Zr3Sb (I-4)
functional: DFT-PBEsol
net spin moment: 0.00 μB per atom

rock-salt BaS
functional: DFT-PBE
calculated minimum vertical band gap: 2.348 eV
measured: smallest direct gap 3.94 eV (NaCl structure, 2 K, at X)

beta-Si₃N₄, (0001)-plane biaxial strain: +1.5%
functional: PBE+D3
strain energy per atom: 7.948 meV atom⁻¹
⟨σ∥⟩ (tension positive): 7.907 GPa

Ba2 Na4 O9 P2 (I4/mmm)
functional: DFT (r2SCAN)
calculated VBM–CBM gap: 3.78 eV

sodium indium telluride (NaInTe₂) (I4̄2d)
functional: r2SCAN+rVV10
calculated smallest direct gap: 1.77 eV

rock-salt KBr
functional: DFT-PBE
Hill-averaged shear modulus GH: 7.50 GPa
Young's modulus E in the Hill approximation: 18.99 GPa
elastic modulus C11: 30.44 GPa
elastic modulus C12: 5.07 GPa
elastic modulus C44: 5.20 GPa
measured: shear modulus 7.9 GPa (rock salt, single crystal, 300 K, Hill average of single-crystal constants, ultrasonic pulse), Young's modulus 27.4 GPa, C11 35 GPa (NaCl type, single crystal), C12 5.8 GPa (cubic, single crystal, 298 K), C44 5.1 GPa (NaCl structure, 298 K, adiabatic)

cesium yttrium manganese telluride (CsYMnTe₃) (Cmcm)
functional: a test of r2SCAN+rVV10's magnetic order (no splitting calculated)
HSE06 mean altermagnetic band splitting: 0.000 eV

XeO2F2 (Cmcm)
functional: r2SCAN+rVV10
crystallographic density Dx: 4.28 g/cc
ΔE vs. competing phases: 522 meV atom⁻¹
energy of cohesion: 1.42 eV atom⁻¹
measured: XeO2F2 (solid, Pbcm): density 4.1 g/cm³

yttrium scandium indium nitride (Y₃Sc₂In₃N₈) (Pm), +1.5% [010] uniaxial strain
functional: DFT-PBE
remark: doubtful
harmonic mean of the directional hole effective masses: 2.674 mₑ

CaAl4O7 (C2/c)
functional: r2SCAN+rVV10
crystallographic density Dx: 2.92 g/cc
ΔE vs. competing phases: 29 meV atom⁻¹
energy of cohesion: 6.44 eV atom⁻¹
measured: density 2.91 g/cm³ (printed as relative density)

rock-salt CsF, at a pressure of 2 GPa
functional: DFT-PBEsol
calculated VBM–CBM gap: 5.48 eV
measured: CsF (rocksalt, Fm-3m) at ambient pressure: band gap 9.9 eV

O8 P2 Si1 Sr1 (C2/m)
functional: DFT (r2SCAN)
E_form: -2.82 eV atom⁻¹

niobium beryllium boride (NbBeB) (Immm)
functional: DFT (r2SCAN)
E_form: -0.66 eV atom⁻¹

cubic BAs
functional: DFT-PBE
electron effective mass: 0.30 mₑ

Lu3 N2 O4 Ta1 (P1)
functional: hybrid DFT (HSE06)
calculated smallest direct gap: 4.39 eV
crystallographic density Dx: 9.76 g/cc

Li3P2 (Immm)
functional: DFT (r2SCAN)
crystallographic density Dx: 1.81 g/cc
energy of cohesion: 2.94 eV atom⁻¹
Fermi-level density of states: 0.213 per eV per atom